Simulation summary

crystal, theory, work of separation (WoS) [J/m2], shortest distance across the interface [angstrom], interface dipole Δ [eV]
tetragonal CuAlSe2 (110)/cubic CeO2 (110), r2SCAN+rVV10, 1.71, 1.75, 1.89